Pt7Sn (Fm-3m) by r2SCAN meta-GGA -> bulk modulus K 244 GPa
CaSc3Pt8 (R3m, rhombohedral) by r2SCAN meta-GGA -> Sc 3d orbital occupancy per atom 1.8, centroid of the occupied Sc 3d PDOS (EF = 0) -2.56 eV, Pt 5d orbital occupancy per atom 9.0, centroid of the occupied Pt 5d PDOS (EF = 0) -3.70 eV